Simulation summary

[r2SCAN] CeRu4P12 (Im-3), at 600 K: κ_ph = 7.2 W/(m·K), lattice thermal conductivity κ_pure of isotopically pure material = 7.4 W/(m·K), lattice thermal conductivity at a grain size of 100 nm = 5.0 W/(m·K), lattice thermal diffusivity α_L = 2.8 mm²/s, isochoric heat capacity Cv = 2.57 MJ/(m³ K), heat-capacity-weighted anharmonic phonon linewidth as a percentage of frequency = 0.75
[r²SCAN+U] Ca2CrSbO6 (P21/m), at 600 K: κ_ph = 3.6 W/(m·K), lattice thermal conductivity κ_pure of isotopically pure material = 3.6 W/(m·K), lattice thermal conductivity at a grain size of 100 nm = 3.0 W/(m·K), lattice thermal diffusivity α_L = 1.1 mm²/s, isochoric heat capacity Cv = 3.34 MJ/(m³ K), heat-capacity-weighted anharmonic phonon linewidth as a percentage of frequency = 4.0
[r²SCAN+rVV10] ytterbium oxybromide (YbOBr) (#129), for T = 600 K: κ_ph = 2.8 W/(m·K), lattice thermal conductivity κ_pure of isotopically pure material = 2.8 W/(m·K), lattice thermal conductivity at a grain size of 100 nm = 2.5 W/(m·K), lattice thermal diffusivity α_L = 1.4 mm²/s, isochoric heat capacity Cv = 2.05 MJ/(m³ K), heat-capacity-weighted anharmonic phonon linewidth as a percentage of frequency = 3.9
[r2SCAN] half-Heusler HfCoSb (#216), for T = 300 K: κ_ph = 22 W/(m·K), lattice thermal conductivity κ_pure of isotopically pure material = 22 W/(m·K), lattice thermal conductivity at a grain size of 100 nm = 13 W/(m·K), lattice thermal diffusivity α_L = 10 mm²/s, isochoric heat capacity Cv = 2.13 MJ/(m³ K), heat-capacity-weighted anharmonic phonon linewidth as a percentage of frequency = 0.49 [observed: thermal conductivity 15 W/(m K) (half-Heusler, 323 K, undoped)]
[r²SCAN+U] Cd1 Co2 F8 Zn1 (#65), for T = 300 K: κ_ph = 4.1 W/(m·K), lattice thermal conductivity κ_pure of isotopically pure material = 4.1 W/(m·K), lattice thermal conductivity at a grain size of 100 nm = 3.5 W/(m·K), lattice thermal diffusivity α_L = 1.4 mm²/s, isochoric heat capacity Cv = 2.88 MJ/(m³ K), heat-capacity-weighted anharmonic phonon linewidth as a percentage of frequency = 4.7
[r²SCAN+rVV10] Mg2 Se1 Te1 (#8), for T = 300 K: phonon thermal conductivity along the a axis = 8.2 W/(m·K), κ_L,b = 11 W/(m·K), κ_L,c = 8.9 W/(m·K)
[r2SCAN] Ba3ZrSn2O9 (P-3m1), at 300 K: phonon thermal conductivity along the a axis = 7.4 W/(m·K), κ_L,b = 7.4 W/(m·K), κ_L,c = 7.3 W/(m·K)
[r²SCAN+rVV10] Hg1 P1 Sb1 (#156), for T = 300 K: phonon thermal conductivity along the a axis = 1.6 W/(m·K), κ_L,b = 1.6 W/(m·K), κ_L,c = 1.0 W/(m·K)